Calculated properties

| compound | space group | system | functional | remark | result |
|---|---|---|---|---|---|
| LiMgTi4V2N8 | #21 | - | PBEsol | - | bulk modulus B0 269 GPa |
| CsGdCr2O8 | P-3m1 | - | r2SCAN shifted to the HSE06 gap | - | zero-frequency electronic refractive index 1.87; ε_inf 3.51; index of refraction at 589 nm 1.94; long-wavelength birefringence 0.024; optical birefringence at 589 nm 0.019; Abbe number Vd 17 |
| Cr2N (dichromium nitride) | #162 | - | r²SCAN | In frozen waves, with the same functional and other k-points, the mode nearest to the one at 238 cm⁻¹ lies at 228, so that frequency is doubtful | percentage change in lattice constant a for a volume change of 1% 0.36; linear strain along c (%) per 1% increase in volume 0.28 |
| Ir0.75Mo0.25O2 | #136 | random alloy | r2SCAN+U | - | heat of formation -1.29 eV per atom |
| calcium lead fluoride (Ca3PbF8) | #221 | +1.6% biaxial strain in the (001) plane | HSE06+BSE | - | binding energy of the first direct exciton 1.444 eV; EX (lowest bright state) 5.498 eV; n_BSE(589 nm) 1.680 |
| ZnAl2Te4 (zinc aluminum telluride) | #121 | gap: G0W0, wavelength: 193, thickness: 500 | r²SCAN | - | calculated Kane parameter Ep for the transition across the lowest direct bandgap 2.61 eV |
| Y-Pd-Sn compound YPd2Sn2 | #129 | (100) surface, 6.6 Å film | SG4 | - | density of states N(E) averaged over approximately EF ± 0.2 eV 0.684 states/eV per atom |
| Nb3TeI7 | P3m1 | Br on I's site, site 3d at 0.83 0.17 0.74, in equilibrium with the phases into which the crystal would decompose | r2SCAN+rVV10 with HSE06 band edges | - | formation energy E_f of the defect with charge 0 for a Fermi level at the top of the valence band 0.02 eV |
| CuRhAsO6 | #163 | at 600 K | r²SCAN | - | percentage ratio of third-order to harmonic forces under classical thermal sampling 19; percent 4-phonon contribution to τ⁻¹ of heat-carrying phonons 14; percentage of κ_lat carried by phonon coherences 16 |
| yttrium cobalt nitride (Y2CoN2) | #139 | - | PBEsol | - | mass density 6.31 g/cc; decomposition energy (negative if stable) 139 meV per atom; DOS(EF) 0.56 per eV per atom |
| C18H20Au2N8 | #2 | - | r2SCAN+rVV10 | - | elastic tensor component C11 23.5 GPa; elastic tensor component C12 11.9 GPa; elastic tensor component C13 15.4 GPa; elastic tensor component C22 20.8 GPa; elastic tensor component C23 17.7 GPa; elastic tensor component C33 34.8 GPa |
| YZnAsO | #166 | - | r²SCAN | - | F_vib(50 K) 39 meV per atom; F_vib(100 K) 36 meV per atom; F_vib(200 K) 21 meV per atom; F_vib(298 K) -5 meV per atom; F_vib(600 K) -125 meV per atom; F_vib(1000 K) -343 meV per atom |
| strontium cadmium bromide (SrCd2Br6) | #12 | - | r2SCAN+rVV10 shifted to the HSE06 gap | - | zero-frequency electronic refractive index 1.84; ε_inf 3.39; index of refraction at 589 nm 1.89; long-wavelength birefringence 0.078; optical birefringence at 589 nm 0.090; Abbe number Vd 24 |
| ordered Zn0.25Cd0.75O | #221 | - | vdW-DF3-opt2 | - | density of states N(E) averaged over approximately EF ± 0.4 eV 0.229 states/eV per atom |
| CuAu-ordered In0.5Al0.5As | #115 | - | r2SCAN+rVV10 and r2SCAN | - | maximum longitudinal piezoelectric coefficient e33* 0.04 C m⁻²; longitudinal d_max 0.4 pC/N; largest piezoelectric shear constant d 0.8 pC/N; hydrostatic piezoelectric strain coefficient (magnitude) 0.0 pC/N; effective g33 along the optimum direction 3.8 mV m/N; max. coupling kt² 0.0 % |
| La-Zn compound La2Zn | #139 | - | r²SCAN | - | Re εr at 633 nm wavelength -5.0; imaginary part of the dielectric function at 633 nm 25 |